Calculations on CuV4S8 [F-43m] with DFT-r2SCAN yield a nearest neighbours (Cu–S) of 2.24 Å and a nearest neighbours (V–S) of 2.32 Å.
With DSH, we obtain for a Br atom occupying an O lattice site in scheelite hafnium germanate (1/16 substitution) a calculated widest gap near the Fermi level of 2.883 eV, a calculated gap between filled and empty levels of 2.267 eV, a net spin moment of the cell of 1 μB and a largest spin moment on one atom of 0.361 μB.